Computed values

tetragonal Br2 Cl2 Rb2 Sn1 (I4/mmm) | HSE | theoretical bandgap energy: 1.9 eV